Computed values

| formula | symmetry | system | experiment | functional | result |
|---|---|---|---|---|---|
| tetragonal CuMg4Sc5 | P4/mmm | - | - | DFT (r2SCAN) | ħω_p 3.40 eV; v_F,rms 3.45 ×10⁵ m/s; bulk resistivity × electron mean free path 16.2 ×10⁻¹⁶ Ω m²; lowest Drude plasma frequency 3.30 eV; max. plasma freq. 3.45 eV; figure of merit ρλ along the optimal transport axis 16.0 ×10⁻¹⁶ Ω m² |
| ZnVSiO5 | P-1 | - | - | r2SCAN+U | root-mean-square displacement of zinc atoms along a at 298 K 0.066 angstrom; rms displacement of Zn along the b axis at 298 K 0.089 angstrom; rms vibrational amplitude of zinc in the c direction at 298 K 0.128 angstrom; root-mean-square displacement of vanadium atoms along a at 298 K 0.061 angstrom; rms displacement of V along the b axis at 298 K 0.066 angstrom; rms vibrational amplitude of vanadium in the c direction at 298 K 0.067 angstrom |
| Tl3Sc3TiSe8 | R-3m | - | - | r2SCAN+rVV10 | E_form -1.41 eV/atom |
| hexagonal ordered Hf0.5Ti0.5B2 | P6/mmm | - | - | DFT (r2SCAN) | Im ε_inter at ħω = 3 eV 14; Im ε_inter at ħω = 5 eV 8.5 |
| monoclinic KNpAs2O8 | C2/m | - | - | DFT (r2SCAN) | m*_h,b 3.1 m_e; m_h* along a 7.0 m_e |
| orthorhombic PdNdGe2 | Cmcm | - | - | DFT (r2SCAN) | EFG V_zz (Pd) -1.52 ×10²¹ V/m²; η of the EFG at Pd 0.39; magnitude of the Pd quadrupole coupling constant 24.2 MHz; highest pure quadrupole resonance frequency of palladium 7.06 MHz |
| orthorhombic BeZnTe2 | Pmn2_1 | - | - | r2SCAN+rVV10 | single-crystal elastic constant C11 103 GPa; single-crystal elastic constant C12 21.2 GPa; single-crystal elastic constant C13 40.5 GPa; single-crystal elastic constant C22 109 GPa; single-crystal elastic constant C23 41.9 GPa; single-crystal elastic constant C33 86.4 GPa |
| CoP | Pnma | - | density 6.24 g/cm³ (MnP type) | DFT (r2SCAN) | rigidity modulus 118 GPa; modulus of elasticity in tension 296 GPa; lateral contraction ratio ν 0.25; ρ 6.60 g/cm3; bulk modulus 199 GPa; elastic anisotropy (universal index) 0.09 |
| cubic Ni16Mn6P7 | Fm-3m | - | - | DFT (r2SCAN) | density of states at the Fermi energy 0.22 per eV per atom |
| WPd6Pt2 | C2/m | - | - | DFT (r2SCAN) | bare conduction-electron plasma energy E_p 3.89 eV; minimum Drude plasma frequency over polarization directions 3.39 eV; plasmonic quality factor −ε_1/ε_2 at 633 nm 0.33; solar absorptance at zero transmittance 30 %; visible light transmittance of a 10 nm film 11 %; width of the photon-energy range with hyperbolic dispersion 0.00 eV |
| orthorhombic CuCoZr2 | Amm2 | - | - | DFT (r2SCAN) | logarithmic volume derivative of the magnetic moment 2.75; bulk modulus 128 GPa |
| monoclinic ordered ZnSnAs0.5P1.5 | C2 | - | - | hybrid DFT (HSE06) | valence-band N_v*K* at the HSE06 level 1.3; smallest principal hole effective mass (HSE06) 0.27 m_e; largest eigenvalue of the HSE06 hole effective mass tensor 0.82 m_e; minimum same-k energy spacing between the topmost valence band and the next near the valence band maximum in HSE06 0.04 eV; assured hole complexity factor calculated with the HSE06 hybrid functional 1.3; assured DOS mass m_d* for holes from HSE06 0.48 m_e |
| monoclinic RhSr3C4 | C2/m | - | - | DFT (r2SCAN) | reflectance at 450 nm 28 %; reflectance at 550 nm 29 %; reflectance at 633 nm 27 %; reflectance at 650 nm 27 % |
| orthorhombic ordered Sr1.5Ca1.5Zn | Pmmm | superlattice, 1/1 stacking | - | DFT-PBEsol | cell volume per atom 35.4 A^3/atom |
| CsCaH2F | P4/mmm | - | - | r2SCAN shifted to the HSE06 gap | refractive index n (λ → ∞) 1.68; high-frequency relative permittivity 2.82; RI at 589 nm 1.71; Δn (long-wavelength limit) 0.005; optical birefringence at 589 nm 0.007; reciprocal dispersive power 29 |
| orthorhombic ScAgTe2O8 | Cmmm | T/K = 600 | - | DFT (r2SCAN) | cubic-to-harmonic force ratio in percent at classical thermal displacements 22; four-phonon share of heat-carrying phonon scattering in per cent 15; coherence contribution to lattice thermal conductivity in percent 17 |